First-principles data

Compound & Symmetry & Functional & Result \\
\hline
ZrIr$_6$Al$_5$ & Cmmm & MACE-MPA-0 (machine-learned potential) & volume of the conventional unit cell (Z = 2) 347.4 Å³ \\
FrLiMgTe$_2$ & I$\bar{4}$m2 & GGA-PBEsol & unit cell volume (Z = 2) 332.4 Å³ \\
Sr$_3$Ga$_2$TiO$_8$ & P2$_1$ & r2SCAN meta-GGA & conventional cell volume (28 atoms) 358.1 Å³ \\
TlGa$_4$AlP$_6$ & P3m1 & GGA-PBEsol & volume of the unit cell (Z = 1) 254.6 Å³ \\